DFT results

| Compound | Space group | Theory | Result |
|---|---|---|---|
| YAg6Al6 intermetallic | Immm, no. 71 | r2SCAN | unscreened plasma energy of free electrons 4.02 eV; least unscreened plasma energy over polarisations 3.64 eV; lowest plasmon 12.26 eV; plasmonic quality −ε1/ε2 at 633 nm 0.31; sunlight absorbed by an opaque piece 33 %; daylight through a 10 nm film 17 % |
| Mg8AuGa2 intermetallic | C2/m, no. 12 | r2SCAN | unscreened plasma energy of free electrons 5.27 eV; least unscreened plasma energy over polarisations 5.08 eV; lowest plasmon 11.84 eV; plasmonic quality −ε1/ε2 at 633 nm 0.62; sunlight absorbed by an opaque piece 26 %; daylight through a 10 nm film 13 % |
| SrIrPdGaSn | P4/nmm, no. 129 | r2SCAN | unscreened plasma energy of free electrons 4.22 eV; least unscreened plasma energy over polarisations 3.50 eV; lowest plasmon 12.71 eV; plasmonic quality −ε1/ε2 at 633 nm 0.36; sunlight absorbed by an opaque piece 37 %; daylight through a 10 nm film 33 % |
| Sr2Au2Al intermetallic | C2/m, no. 12 | r2SCAN | unscreened plasma energy of free electrons 2.99 eV; least unscreened plasma energy over polarisations 2.21 eV; lowest plasmon 8.52 eV; plasmonic quality −ε1/ε2 at 633 nm 0.66; sunlight absorbed by an opaque piece 37 %; daylight through a 10 nm film 39 % |
| TaNb4Mo5 | P4/mmm | r2SCAN | unscreened plasma energy of free electrons 8.02 eV; least unscreened plasma energy over polarisations 7.74 eV; lowest plasmon 11.01 eV; plasmonic quality −ε1/ε2 at 633 nm 0.18; sunlight absorbed by an opaque piece 32 %; daylight through a 10 nm film 22 % |
| SrCaPdAu intermetallic | Amm2, no. 38 | r2SCAN | unscreened plasma energy of free electrons 3.99 eV; least unscreened plasma energy over polarisations 3.34 eV; lowest plasmon 8.24 eV; plasmonic quality −ε1/ε2 at 633 nm 0.33; sunlight absorbed by an opaque piece 46 %; daylight through a 10 nm film 36 % |
| HfZrIr intermetallic | Pnma, no. 62 | r2SCAN | unscreened plasma energy of free electrons 3.12 eV; least unscreened plasma energy over polarisations 2.82 eV; lowest plasmon 15.32 eV; sunlight absorbed by an opaque piece 49 %; daylight through a 10 nm film 25 %; width of hyperbolic range 0.00 eV |
| Pd3In | Pmmn | r2SCAN | unscreened plasma energy of free electrons 5.50 eV; least unscreened plasma energy over polarisations 5.34 eV; plasmonic quality −ε1/ε2 at 633 nm 0.47; sunlight absorbed by an opaque piece 35 %; daylight through a 10 nm film 28 %; width of hyperbolic range 0.00 eV |
| SrRhPtAl5 | Imm2 | r2SCAN | unscreened plasma energy of free electrons 4.87 eV; least unscreened plasma energy over polarisations 4.04 eV; lowest plasmon 14.88 eV; plasmonic quality −ε1/ε2 at 633 nm 0.67; sunlight absorbed by an opaque piece 37 %; daylight through a 10 nm film 37 % |
| Ca2Mg5Ag4 intermetallic | Fmmm, no. 69 | r2SCAN | unscreened plasma energy of free electrons 5.02 eV; least unscreened plasma energy over polarisations 4.56 eV; lowest plasmon 9.00 eV; plasmonic quality −ε1/ε2 at 633 nm 1.6; sunlight absorbed by an opaque piece 23 %; daylight through a 10 nm film 39 % |
| Sr2Ge2Bi | P4/mbm, no. 127 | r2SCAN+rVV10 | unscreened plasma energy of free electrons 3.49 eV; least unscreened plasma energy over polarisations 3.29 eV; lowest plasmon 13.13 eV; plasmonic quality −ε1/ε2 at 633 nm 0.06; sunlight absorbed by an opaque piece 47 %; daylight through a 10 nm film 22 % |
| Sc3HfZr4 intermetallic | Pmm2, no. 25 | r2SCAN | unscreened plasma energy of free electrons 3.12 eV; least unscreened plasma energy over polarisations 2.44 eV; lowest plasmon 15.13 eV; sunlight absorbed by an opaque piece 43 %; daylight through a 10 nm film 21 %; width of hyperbolic range 0.00 eV |
| Sc2NiPt2 intermetallic | Immm, no. 71 | r2SCAN | unscreened plasma energy of free electrons 3.82 eV; least unscreened plasma energy over polarisations 3.04 eV; lowest plasmon 11.10 eV; plasmonic quality −ε1/ε2 at 633 nm 0.05; sunlight absorbed by an opaque piece 43 %; daylight through a 10 nm film 24 % |
| molybdenum platinum silicide Mo12PtSi3 | Pmmm, no. 47 | r2SCAN | unscreened plasma energy of free electrons 3.81 eV; least unscreened plasma energy over polarisations 2.88 eV; lowest plasmon 23.40 eV; plasmonic quality −ε1/ε2 at 633 nm 0.04; sunlight absorbed by an opaque piece 35 %; daylight through a 10 nm film 12 % |
| ZrRuAl3 | Pm-3m | r2SCAN | unscreened plasma energy of free electrons 2.45 eV; lowest plasmon 17.81 eV; sunlight absorbed by an opaque piece 46 %; daylight through a 10 nm film 26 %; mean interband ε2 from 800 to 2500 nm 34 |
| Ba2Pt6ZnSn intermetallic | C2/m, no. 12 | r2SCAN | unscreened plasma energy of free electrons 2.69 eV; least unscreened plasma energy over polarisations 1.94 eV; lowest plasmon 11.19 eV; sunlight absorbed by an opaque piece 48 %; daylight through a 10 nm film 22 %; width of hyperbolic range 0.00 eV |
| strontium yttrium sulfide Sr3Y4S8 | C2/m, no. 12 | r2SCAN+rVV10 | unscreened plasma energy of free electrons 3.36 eV; least unscreened plasma energy over polarisations 3.08 eV; lowest plasmon 1.61 eV; width of clear window above plasmon 2.11 eV; sunlight absorbed by an opaque piece 67 %; daylight through a 10 nm film 93 % |
| LaAu2Zn6 intermetallic | P4/mmm, no. 123 | r2SCAN | unscreened plasma energy of free electrons 6.45 eV; least unscreened plasma energy over polarisations 4.52 eV; lowest plasmon 11.63 eV; plasmonic quality −ε1/ε2 at 633 nm 0.15; sunlight absorbed by an opaque piece 29 %; daylight through a 10 nm film 14 % |
| TaZn2Ga | P4/mmm | r2SCAN | unscreened plasma energy of free electrons 5.37 eV; least unscreened plasma energy over polarisations 5.17 eV; lowest plasmon 16.41 eV; sunlight absorbed by an opaque piece 49 %; daylight through a 10 nm film 25 %; width of hyperbolic range 0.00 eV |
| Ba3Ag4Al4 intermetallic | I-43m, no. 217 | r2SCAN | unscreened plasma energy of free electrons 2.32 eV; lowest plasmon 9.89 eV; plasmonic quality −ε1/ε2 at 633 nm 0.05; sunlight absorbed by an opaque piece 44 %; daylight through a 10 nm film 28 %; mean interband ε2 from 800 to 2500 nm 33 |